Simulation summary

Zr2UCa3N6 (space group C2/m, No. 12) | r2SCAN | average net Bader charge per Ca atom: 1.41 e | average net Bader charge per U atom: 2.26 e | average net Bader charge per Zr atom: 2.22 e | average net Bader charge per N atom: -1.82 e
C8H7BrN2 (space group P2_1/c, No. 14) | r2SCAN+rVV10 | average net Bader charge per C atom: 0.27 e | average net Bader charge per H atom: 0.08 e | average net Bader charge per N atom: -1.31 e | average net Bader charge per Br atom: -0.08 e
CdCeI6 (space group P-31m, No. 162) | r2SCAN+rVV10 | average net Bader charge per Ce atom: 1.84 e | average net Bader charge per Cd atom: 0.85 e | average net Bader charge per I atom: -0.45 e
Y2Pt3GaAl4 (space group P-4m2) | r2SCAN | average net Bader charge per Y atom: 1.78 e | average net Bader charge per Pt atom: -3.22 e | average net Bader charge per Ga atom: -0.91 e | average net Bader charge per Al atom: 1.75 e
Al3CoSc4 (space group P4/mmm, No. 123) | r2SCAN | average net Bader charge per Sc atom: 1.34 e | average net Bader charge per Co atom: -1.59 e | average net Bader charge per Al atom: -1.25 e
NaGeNbO5 (space group P21/c) | r2SCAN | average net Bader charge per Na atom: 0.90 e | average net Bader charge per Ge atom: 2.50 e | average net Bader charge per Nb atom: 2.92 e | average net Bader charge per O atom: -1.26 e
La3Co (space group P63/mcm) | r2SCAN | average net Bader charge per La atom: 0.54 e | average net Bader charge per Co atom: -1.46 e
Sc4YSe5 (space group Immm, No. 71) | r2SCAN | average net Bader charge per Y atom: 1.69 e | average net Bader charge per Sc atom: 1.57 e | average net Bader charge per Se atom: -1.60 e